crystal; space group; case; functional; remark; result
SnNiF4; P-1; -; r2SCAN+U; -; "elastic constant (C44) 31.8 GPa; elastic constant (C55) 39.3 GPa; elastic constant (C66) 37.8 GPa; elastic constant (C14) -4.5 GPa; elastic constant (C15) 8.8 GPa; elastic constant (C16) -4.6 GPa"
indium antimony telluride; I4/mmm; -; r2SCAN+rVV10; -; "shear modulus 26 GPa; Young's modulus 68 GPa"
indium monophosphide; -; V_In–O_P complex; r2SCAN; O_P–v_In can rearrange into a lower defect; lowest energy found relative to the nearest pair (charge -2, 4.9 Å apart) 1.19 eV
InAs1−xPx (x = 0.625)/In0.8125Al0.1875As0.75P0.25 heterostructure, (001) orientation, at the in-plane lattice constant of InP; -; -; HSE06+SOC; -; "electron barrier from the first layer into the second 0.077 eV; hole barrier from the first layer into the second -0.047 eV; calculated first layer's gap 0.956 eV; calculated second layer's gap 0.986 eV"
Sn4Ag3CaBa2; P-4m2; -; r2SCAN; -; "quadrupole coupling size (Ca) 1.08 MHz; highest NQR line (Ca) 0.231 MHz"
RhFeSr2O6; R-3; evaluated at temperature T = 300 K; r2SCAN+U; -; "frequency below which heat is carried (50%) 113 cm-1; frequency below which heat is carried (90%) 354 cm-1"
TaCoFrO2F4; C2; -; r2SCAN+U; -; "quadrupole coupling size (Ta) 2435 MHz; highest NQR line (Ta) 487 MHz"
GaCo4Mn3; R-3m; -; r2SCAN; -; volume 11.8 Å³ per atom